Calculated properties

compound  space group  theory  cell volume V [Å³]  number of formula units Z
Li2Ba4SrGa2P4H2S2  Pm  DFT (r2SCAN)  825.9  2